DFT results

According to DFT-HSE06, InS (indium(II) sulfide) (Pnnm, no. 58) has a total spin moment of 0.00 μB per formula unit.
According to DFT-PBE, Li₈MnAg₄ (Fmm2, no. 42) has a total spin moment of 0.00 μB per formula unit.